Calculated properties

In4Sb3N (P-43m) by PET-MAD-S 1.6 (machine-learned potential) => unit cell volume 231.1 Å³, number of formula units Z 1
Mg2Al2Se5 (P-3m1) by r²SCAN+D3(BJ) => unit cell volume 206.3 Å³, number of atoms in the cell 9
TaMo3 (Fm-3m, #225) by r²SCAN => unit cell volume 257.9 Å³, number of atoms in the cell 16
AlBiFe2O6 (R3) by CHGNet 0.3.0 (machine-learned potential) => unit cell volume (hexagonal axes, Z = 3) 343.4 Å³, volume per atom 11.45 Å³
Au5Zn2Al2 (C2/m) by r²SCAN => unit cell volume (Z = 2) 300.6 Å³, volume per atom 16.70 Å³
VRe (P21/m, #11) by r²SCAN => unit cell volume (Z = 2) 55.65 Å³
Cu2ZnBr4 (P-42m, #111) by PET-OMat-S (machine-learned potential) => unit cell volume (7 atoms) 183.2 Å³
Cu4CdZnGe2O8 (P2/c, #13) by r²SCAN => unit cell volume (32 atoms) 373.4 Å³
LaZnSbO (P4/nmm, #129) by LDA => unit cell volume (Z = 2) 160.8 Å³, volume per atom 20.09 Å³
WRu (Amm2) by GGA-PBE => unit cell volume (Z = 6) 181.3 Å³, volume per atom 15.11 Å³
CdSSe4 (Pmn21, #31) by r²SCAN+D3(BJ) => unit cell volume (Z = 2) 382.0 Å³, volume per atom 31.83 Å³
CaRu2O6 (P-31m, #162) by r²SCAN => unit cell volume 113.9 Å³, number of formula units Z 1
Fr2GdAgCl6 (Fm-3m, #225) by r²SCAN+rVV10 => unit cell volume (40 atoms) 1232 Å³
hexagonal rhenium diboride by LDA => unit cell volume 52.84 Å³, number of formula units Z 2
Sc2OsTl (P4/mmm, #123) by r²SCAN => unit cell volume (4 atoms) 78.96 Å³
ScNiIrGa (I-4m2) by r²SCAN => unit cell volume 115.3 Å³, number of formula units Z 2
Ca2FePdO6 (P21/c, #14) by r²SCAN => unit cell volume (20 atoms) 219.8 Å³
Cs3Na3Bi2 (P3m1, #156) by r²SCAN => unit cell volume (8 atoms) 366.9 Å³, volume per atom 45.86 Å³
RbLiH2Br2Cl2 (C2, #5) by HSE => unit cell volume 431.4 Å³, number of atoms in the cell 16, volume per atom 26.96 Å³
Hf3Ni20B6 (Fm-3m, #225) by GGA-PBE => unit cell volume 1206 Å³, number of atoms in the cell 116
RbI3 (Pnma) by r²SCAN => unit cell volume 731.8 Å³, number of atoms in the cell 16
ZrTiN2H2 (P4mm, #99) by r²SCAN => unit cell volume 63.67 Å³, number of formula units Z 1
ScNi2In (Immm, #71) by r²SCAN => unit cell volume 120.4 Å³, number of formula units Z 2, volume per atom 15.05 Å³
HfZr (P-6m2) by r²SCAN => unit cell volume 45.87 Å³, number of formula units Z 1
YCu5S4 (P2/c, #13) by r²SCAN+rVV10 => unit cell volume 332.4 Å³, number of formula units Z 2
lithium hexafluorostannate (P42/mnm, #136) by r²SCAN => unit cell volume 201.4 Å³, number of atoms in the cell 18, volume per atom 11.19 Å³
ZrTiN2 (P-6m2, #187) by GGA-PBEsol => unit cell volume (4 atoms) 42.21 Å³
NbRuSb half-Heusler by TPSS => unit cell volume (12 atoms) 235.0 Å³
La3CrO (Pm-3m) by r²SCAN => unit cell volume 130.0 Å³, number of formula units Z 1, volume per atom 26.01 Å³
CoPdCu (P4/nmm) by r²SCAN => unit cell volume (6 atoms) 75.66 Å³
Ag2CdO4 (I41/amd) by r²SCAN => unit cell volume (28 atoms) 402.9 Å³
TiNbC (Imma) by r²SCAN => unit cell volume 327.1 Å³, number of atoms in the cell 24